## NaZnCo2O4 (space group Imma)
a learned potential, on a structure that the potential relaxed and DFT didn't results
MLIP-relaxed volume (no DFT relaxation): 9.38 Å³/atom
E_f (MLIP energy and geometry, not DFT-relaxed): -1.527 eV atom⁻¹
ML-potential decomposition energy (negative if stable, structure relaxed by the potential and not by DFT): 37 meV per atom

## SnNa₈O₆ (space group R3̄, No. 148)
a learned potential, on a structure that the potential relaxed and DFT didn't results
MLIP-relaxed volume (no DFT relaxation): 12.49 Å³/atom
E_f (MLIP energy and geometry, not DFT-relaxed): -1.595 eV atom⁻¹
ML-potential decomposition energy (negative if stable, structure relaxed by the potential and not by DFT): 62 meV per atom

## Ni₄W₂Cs₃As₆ (space group I4/mmm, No. 139)
a learned potential, on a structure that the potential relaxed and DFT didn't results
MLIP-relaxed volume (no DFT relaxation): 22.52 Å³/atom
E_f (MLIP energy and geometry, not DFT-relaxed): -0.332 eV atom⁻¹
ML-potential decomposition energy (negative if stable, structure relaxed by the potential and not by DFT): 67 meV per atom

## Ti₅Mg₃C₂O₄ (space group R3̄m, No. 166)
a learned potential, on a structure that the potential relaxed and DFT didn't results
MLIP-relaxed volume (no DFT relaxation): 10.77 Å³/atom
E_f (MLIP energy and geometry, not DFT-relaxed): -1.984 eV atom⁻¹
ML-potential decomposition energy (negative if stable, structure relaxed by the potential and not by DFT): 71 meV per atom